| compound | space group | system | method | lowest ω_opt(Γ) (< 0 if imaginary) [cm^-1] |
|---|---|---|---|---|
| Ca₂AuCu₄As₃ | P4̄m2 | - | PET-OMAD-S (machine-learned potential) | 38.06 |
| AgCu₈ | I4/mmm | (001)-plane biaxial strain: +1.6% | PBEsol | 65.49 |
| Cd4SSe2Te | P3m1 | - | Stillinger-Weber (force field) | 44.77 |
| Mn₂Al₂Ge | P3̄m1 | - | MACE-MPA-0 (machine-learned potential) | 100.1 |